Calculated properties

DFT-r2SCAN predicts that Ca2Ni3IrGe4 (P-4m2) has a formation energy of -0.6 eV per atom.

PET-OMat-S (machine-learned potential) predicts that CsVBr6 (C2/m) has a lowest optical phonon at the zone centre (negative if imaginary) of 27.07 cm⁻¹.

DFT-r2SCAN gives Y3Ni2Cu9 (Immm) an electrons per atom (filled shells, Y 4d) of 2.3, a band centre from the Fermi level (filled shells, Y 4d) of -2.71 eV, an electrons per atom (filled shells, Ni 3d) of 9.0, a band centre from the Fermi level (filled shells, Ni 3d) of -1.61 eV, an electrons per atom (filled shells, Cu 3d) of 9.7 and a band centre from the Fermi level (filled shells, Cu 3d) of -3.23 eV.

DFT-r2SCAN gives Na6NpO6 (R-3) a magnetisation of 0.065 T.